1. Ta6AlGe in Pm-3: DFT (r2SCAN) average net Bader charge per Ta atom 0.15 e, average net Bader charge per Al atom 0.28 e, average net Bader charge per Ge atom -1.19 e
2. LaCeSi in I4/mmm: DFT (r2SCAN) average net Bader charge per La atom 1.26 e, average net Bader charge per Ce atom 0.60 e, average net Bader charge per Si atom -1.87 e
3. Rb2TiBr2Cl4 in I4/mmm: r2SCAN+rVV10 average net Bader charge per Rb atom 0.88 e, average net Bader charge per Ti atom 2.06 e, average net Bader charge per Br atom -0.60 e, average net Bader charge per Cl atom -0.65 e
4. C6H9ClN2O2 in C2/c, No. 15: r2SCAN+rVV10 average net Bader charge per C atom 0.40 e, average net Bader charge per H atom 0.23 e, average net Bader charge per O atom -1.02 e, average net Bader charge per N atom -0.87 e, average net Bader charge per Cl atom -0.73 e
5. Zn11CaSi in C2/m, No. 12: DFT (r2SCAN) average net Bader charge per Ca atom 1.34 e, average net Bader charge per Zn atom -0.07 e, average net Bader charge per Si atom -0.53 e
6. Ga2TeSeS in Cc: r2SCAN+rVV10 average net Bader charge per Ga atom 1.02 e, average net Bader charge per Te atom -0.44 e, average net Bader charge per Se atom -0.70 e, average net Bader charge per S atom -0.90 e
7. Sc3MgS in Pm-3m: DFT (r2SCAN) average net Bader charge per Sc atom 1.13 e, average net Bader charge per Mg atom -0.88 e, average net Bader charge per S atom -2.52 e
8. NbTaLa2N5 in Cmc21, No. 36: DFT (r2SCAN) average net Bader charge per La atom 1.84 e, average net Bader charge per Ta atom 2.33 e, average net Bader charge per Nb atom 2.26 e, average net Bader charge per N atom -1.65 e
9. Y2UO6 in Immm: DFT (r2SCAN) average net Bader charge per Y atom 2.27 e, average net Bader charge per U atom 2.99 e, average net Bader charge per O atom -1.26 e
10. K2Rb3AtO6 in C2/m, No. 12: DFT (r2SCAN) average net Bader charge per Rb atom 0.84 e, average net Bader charge per K atom 0.83 e, average net Bader charge per At atom 3.21 e, average net Bader charge per O atom -1.23 e
11. K2BiAuCl6 in P1: r2SCAN+rVV10 average net Bader charge per K atom 0.87 e, average net Bader charge per Bi atom 1.72 e, average net Bader charge per Au atom 0.33 e, average net Bader charge per Cl atom -0.63 e
12. C11H9FN2O5 in P-1, No. 2: r2SCAN+rVV10 average net Bader charge per C atom 0.61 e, average net Bader charge per H atom 0.32 e, average net Bader charge per O atom -1.24 e, average net Bader charge per N atom -1.34 e, average net Bader charge per F atom -0.68 e
13. NiSiAsO in P4/nmm, No. 129: DFT (r2SCAN) average net Bader charge per Ni atom 0.04 e, average net Bader charge per Si atom 1.77 e, average net Bader charge per As atom -0.13 e, average net Bader charge per O atom -1.69 e
14. AlMgLa in P63mc, No. 186: DFT (r2SCAN) average net Bader charge per La atom 1.17 e, average net Bader charge per Mg atom 1.21 e, average net Bader charge per Al atom -2.38 e
15. Cu2Pd6Ni in Fmmm, No. 69: DFT (r2SCAN) average net Bader charge per Ni atom 0.36 e, average net Bader charge per Pd atom -0.15 e, average net Bader charge per Cu atom 0.26 e
16. CrRh4AgGa2 in P4/mmm: DFT (r2SCAN) average net Bader charge per Cr atom 1.03 e, average net Bader charge per Rh atom -0.54 e, average net Bader charge per Ag atom 0.00 e, average net Bader charge per Ga atom 0.56 e
17. Bi2ErTl3Se6 in C2/m, No. 12: r2SCAN+rVV10 average net Bader charge per Tl atom 0.56 e, average net Bader charge per Er atom 1.88 e, average net Bader charge per Bi atom 1.16 e, average net Bader charge per Se atom -0.98 e
18. InTi4C2S in P-6m2, No. 187: DFT (r2SCAN) average net Bader charge per Ti atom 1.57 e, average net Bader charge per In atom -0.82 e, average net Bader charge per C atom -2.08 e, average net Bader charge per S atom -1.29 e
19. WCs2OF5 in I4mm, No. 107: r2SCAN+U average net Bader charge per Cs atom 0.94 e, average net Bader charge per W atom 2.97 e, average net Bader charge per O atom -1.04 e, average net Bader charge per F atom -0.76 e
20. PuTh3Cs4S8 in R-3m, No. 166: r2SCAN+rVV10 average net Bader charge per Cs atom 0.73 e, average net Bader charge per Th atom 2.19 e, average net Bader charge per Pu atom 1.60 e, average net Bader charge per S atom -1.39 e
21. beryllium perrhenate (BeRe2O8) in P-3m1, No. 164: r2SCAN+rVV10 average net Bader charge per Be atom 1.81 e, average net Bader charge per Re atom 2.99 e, average net Bader charge per O atom -0.97 e
22. V8ZrHf3 in P3m1, No. 156: DFT (r2SCAN) average net Bader charge per Hf atom 0.93 e, average net Bader charge per Zr atom 1.02 e, average net Bader charge per V atom -0.48 e
23. CaInP in P4/nmm: r2SCAN+rVV10 average net Bader charge per Ca atom 1.45 e, average net Bader charge per In atom 0.13 e, average net Bader charge per P atom -1.58 e
24. Au2GaSb in R3m: DFT (r2SCAN) average net Bader charge per Au atom -0.59 e, average net Bader charge per Ga atom 0.69 e, average net Bader charge per Sb atom 0.49 e